We ran PBE on LaCd₂Ge₂ in No. 164 and found that its volume of the unit cell (5 atoms) is 128.1 Å³ and its volume per atom is 25.63 Å³. We ran r²SCAN on Ca13Mg8Te7O42 in R3 and found that its volume of the unit cell (hexagonal axes, Z = 3) is 2449 Å³ and its volume per atom is 11.66 Å³. When MgY2ScN in P4/mmm is calculated with vdW-DF2, the volume of the unit cell is 111.7 Å³ and the number of atoms in the cell is 5. We ran HSE06 on NbRh₂Zn in No. 225 and found that its volume of the unit cell (16 atoms) is 232.6 Å³. When Nb₃CoNi₇ in No. 8 is calculated with PBE, the volume of the unit cell (Z = 2) is 276.8 Å³. When MgCd₃HgO₅ in No. 1 is calculated with LDA, the volume of the unit cell is 151.3 Å³, the number of formula units Z is 1 and the volume per atom is 15.13 Å³. We ran HISS on Nb₂Au in No. 2 and found that its volume of the unit cell is 105.9 Å³ and its number of formula units Z is 2. We ran r²SCAN+rVV10 on BaAg₂CdSb₂ in No. 11 and found that its volume of the unit cell (12 atoms) is 321.2 Å³ and its volume per atom is 26.77 Å³. When Ti6WCo5 in Immm is calculated with r²SCAN, the volume of the unit cell is 330.2 Å³ and the number of atoms in the cell is 24. We ran PET-OMat-S (machine-learned potential) on TaNb₄N₅ in No. 187 and found that its volume of the unit cell is 110.7 Å³, its number of formula units Z is 1 and its volume per atom is 11.07 Å³. We ran r²SCAN on YZr₇ in No. 71 and found that its volume of the unit cell is 392.6 Å³ and its number of formula units Z is 2. When A15 Nb₃Te is calculated with PET-OMAD-S (machine-learned potential), the volume of the unit cell is 143.3 Å³, the number of atoms in the cell is 8 and the volume per atom is 17.92 Å³.